Calculated properties

DFT (PBE) predicts that MoFe₄Si₃ (Im3̄m) has a unit cell volume of 182.9 Å³ and a number of atoms in the cell of 16. DFT (r2SCAN) gives Mn3Pd12Ga (P4/mmm) a cell volume V (16 atoms) of 237.1 Å³. DFT (r2SCAN) predicts that Zn₃SeTe₂ (P3m1) has a unit-cell volume (12 atoms) of 319.3 Å³ and a volume per atom of 26.61 Å³. DFT (r2SCAN) predicts that NaLiZnS₂ (I4̄m2) has a unit cell volume (10 atoms) of 187.6 Å³ and a volume per atom of 18.76 Å³. DFT (PBE) predicts that BiAlPAs (P3m1) has a conventional cell volume of 113.6 Å³, a number of atoms in the cell of 4 and a volume per atom of 28.40 Å³. r2SCAN+U gives Ni₂In₂O₅ (C2/m) a volume of the unit cell of 209.2 Å³ and a number of formula units Z of 2. PET-OMAD-S (machine-learned potential) gives CaAgAs (P-62m) a unit cell volume of 185.6 Å³ and a number of formula units Z of 3. DFT (PBEsol) predicts that HfZr₂N (Immm) has a unit cell volume of 140.9 Å³ and a number of formula units Z of 2.